CdPb<sub>4</sub>Se<sub>5</sub> in I4/mmm (+1% biaxial strain parallel to (110)) was studied in MACE-MPA-0 (machine-learned potential), where its volume equals 29.5 Å³ per atom.